Simulation summary

Within r2SCAN meta-GGA, YScRuRh (P4mm) is found to have a CIELAB lightness L* of 72, a redness (a*) of 2, a yellowness (b*) of 7 and a chroma C* of 8. Within r²SCAN+rVV10, La$_{5}$GeTe$_{4}$ (I4/m) is found to have a CIELAB lightness L* of 58, a redness (a*) of 1, a yellowness (b*) of 0.00 and a chroma C* of 1. Within r2SCAN meta-GGA, Ir$_{5}$Al$_{6}$ (Immm) is found to have a CIELAB lightness L* of 78, a redness (a*) of -6, a yellowness (b*) of 7 and a chroma C* of 10. ScRh4ZnGa2 (P4/mmm) was studied in r2SCAN meta-GGA, where its CIELAB lightness L* equals 76, its redness (a*) equals -5, its yellowness (b*) equals 4 and its chroma C* equals 7. ordered Pd$_{3}$In$_{0.25}$Ga$_{0.75}$ (P4/mmm) was studied in r2SCAN meta-GGA, where its CIELAB lightness L* equals 85, its redness (a*) equals -2, its yellowness (b*) equals 5 and its chroma C* equals 6. Within r2SCAN meta-GGA, ZrCu$_{5}$ (P6/mmm) is found to have a CIELAB lightness L* of 81, a redness (a*) of 2, a yellowness (b*) of 5 and a chroma C* of 6. fluorite-type PtSn$_{2}$ (Fm-3m) was studied in r2SCAN meta-GGA, where its CIELAB lightness L* equals 82, its redness (a*) equals -1, its yellowness (b*) equals 0.00 and its chroma C* equals 1. Fe$_{2}$Ni$_{2}$Ir (C2/m) was studied in r2SCAN meta-GGA, where its CIELAB lightness L* equals 84, its redness (a*) equals 1, its yellowness (b*) equals 3 and its chroma C* equals 3.